Simulation summary

[HSE06] orthorhombic Zr3O3N2 in Cmcm, orthorhombic, V_{O} defect, 8f site at (0, 0.04, 0.12) (remark: further charges may be stable): ε(2+/+) − Ev = 2.36 eV, Ec − ε(2+/+) = 1.72 eV, ε(+/0) − Ev = 2.92 eV, Ec − ε(+/0) = 1.16 eV
[PET-OMat-S (machine-learned potential)] rhombohedral ordered Zr0.25Ti0.75S2 in R-3m, rhombohedral, external pressure of 1.5 GPa (remark: without LO-TO splitting): top zone-centre optical mode = 366 cm-1
[r²SCAN+rVV10] P63/mmc K3As(0001) on Immm Li2PdO2(011): separation work = 0.62 J m-2, shortest interatomic distance across the interface = 2.69 angstrom, interface dipole barrier = -0.46 eV
[r2SCAN] monoclinic Ga2Al3O8 in C2/m, monoclinic, (001)-oriented surface, a half-occupied layer of Al termination above Ga: mean in-plane tensile surface stress = -2.1 N/m